When WICl3 (C2/m, no. 12) is calculated with r2SCAN+U+rVV10, the formation energy is -0.75 eV per atom.

We ran DFT-r2SCAN on Sc2Pt2GaGe3 (Cm, no. 8) and found that its reflectance (450 nm) is 50 %, its reflectance (550 nm) is 52 %, its reflectance (633 nm) is 52 % and its reflectance (650 nm) is 52 %.

When CaRh4As3 (P4/mmm) is calculated with DFT-r2SCAN, the interband ε2 (0.5 eV) is 25, the interband ε2 (0.75 eV) is 33, the interband ε2 (1 eV) is 35, the interband ε2 (1.25 eV) is 32, the interband ε2 (1.5 eV) is 26 and the interband ε2 (2 eV) is 23.

We ran DFT-r2SCAN on Zr4SiN2 (Cmcm, no. 63) and found that its shear modulus is 102 GPa and its Young's modulus is 258 GPa.

When Co2TiSi(1 1 1) (Fm-3m, no. 225) (half a plane of Ti termination above Co) is calculated with DFT-r2SCAN, the moment within spheres of topmost atoms (Co) is 0.98 μB.

When Ca4LuO(BO3)3 (Cm) is calculated with DFT-r2SCAN, the largest Pockels coefficient is 1.99 pm/V, the largest n3r is 10.8 pm/V and the largest n3r over the permittivity along the field is 1.00 pm/V.

We ran DFT-HSE06 on Zr3Rh2PdAl2In (Amm2, no. 38) and found that its calculated band gap is 0.00 eV.

When VSi4C5 (R3m, no. 160) (in the HfSi4C5 lattice) is calculated with LAK, the calculated band gap is 0.00 eV.

We ran DFT-PBEsol on V6AlGa (P-4m2) (-1.5% biaxial strain in the (001) plane) and found that its strain normal to the (001) plane is 3.113 %.

We ran DFT-HSE06 on CaMg2Cu4 (I4/mmm) and found that its density of states within about 0.2 eV of the Fermi level is 0.243 states/eV per atom.

We ran DFT-r2SCAN on FeNb2Se4 (C2/m, no. 12) and found that its log moment slope with log volume is 0.39 and its hydrostatic bulk modulus is 79.7 GPa.

When Cu3TaTe3S (R3m) (at 300 K) is calculated with r2SCAN+rVV10, the lattice thermal conductivity within one 100 nm grain (a) is 2.7 W/(m K), the lattice thermal conductivity within one 100 nm grain (b) is 2.7 W/(m K) and the lattice thermal conductivity within one 100 nm grain (c) is 2.6 W/(m K).